Computed values

With r2SCAN with HSE06 band edges, we obtain for a Fe vacancy (V_Fe) in FeGa3 (iron trigallide) [P42/mnm] (in the growth environment that most promotes this defect) (remark: further charges may be stable) an E_form at the VBM (q = +2) of 1.30 eV, an E_form at the VBM (q = +1) of 0.98 eV, an E_form at the VBM (q = -1) of 2.07 eV and an E_form at the VBM (q = -2) of 2.88 eV.
Calculations on O vacancy in Sn2(SO4)3 [P-1] (site 2i at 0.32 0.39 0.86, in the growth that favours it most) with r2SCAN+rVV10 with HSE06 band edges (remark: further charges may be stable; From another starting structure this defect rearranged the whole cell, so a lower form exists, its energies are upper limits, and its levels may be wrong) yield an E_form at the VBM (q = +2) of -1.01 eV, an E_form at the VBM (q = +1) of 0.00 eV and an E_form at the VBM (q = 0) of 0.68 eV.
Calculations on Y-site Mg (Mg_Y) in YAlTeO6 [P-31c] (in the growth environment that most promotes this defect) with r2SCAN with HSE06 band edges (remark: further charges may be stable) yield an E_form at the VBM (q = +1) of 2.67 eV, an E_form at the VBM (q = 0) of 2.34 eV and an E_form at the VBM (q = -1) of 3.84 eV.
With r2SCAN with HSE06 band edges, we obtain for an O vacancy (V_O) in ordered In1.5Ga0.5O3 [R-3] (18f site at (0.02, 0.2, 0.4), most favorable growth conditions for the defect) (remark: further charges may be stable) an E_form at the VBM (q = +2) of -4.16 eV, an E_form at the VBM (q = +1) of -1.46 eV and an E_form at the VBM (q = 0) of 1.30 eV.